DFT results

TaW2Co2NiB3 [P21/c, no. 14]
functional: r²SCAN
cell volume V (Z = 4): 371.5 Å³

MgMn2Rh2P4 [P21/m]
functional: r²SCAN
cell volume V: 531.0 Å³
number of atoms in the cell: 36

alpha-quartz SiO2 [P3121]
functional: r²SCAN
cell volume V (9 atoms): 113.7 Å³
volume per atom: 12.63 Å³

Rb2TiBr4I2 [C2/m, no. 12]
functional: GGA-PBEsol
cell volume V (18 atoms): 616.8 Å³

Au8Cu [I4/mmm, no. 139]
functional: EAM (force field)
cell volume V (Z = 2): 290.4 Å³
volume per atom: 16.13 Å³

Li7O2Cl3 [I4/mmm, no. 139]
functional: PET-OMat-S (machine-learned potential)
cell volume V (24 atoms): 307.5 Å³

RbCu2Sc3Te6 [C2/m]
functional: r2SCAN+rVV10
cell volume V (Z = 2): 687.4 Å³
volume per atom: 28.64 Å³

MgScNS [P4/mmm, no. 123]
functional: PET-OMat-S+D3(BJ) (machine-learned potential)
cell volume V (4 atoms): 56.26 Å³

Co2Fe2PtNi3 [I4mm, no. 107]
functional: PET-OMat-S (machine-learned potential)
cell volume V: 187.5 Å³
number of atoms in the cell: 16
volume per atom: 11.72 Å³

EuAuAs [P63/mmc, no. 194]
functional: SevenNet-l3i5 (machine-learned potential)
cell volume V: 145.0 Å³
number of formula units Z: 2

Pt4AgZn3 [I4/mmm, no. 139]
functional: r²SCAN
cell volume V: 235.9 Å³
number of formula units Z: 2
volume per atom: 14.74 Å³

NaAg2In3S6 [C2/m]
functional: LDA
cell volume V (24 atoms): 458.9 Å³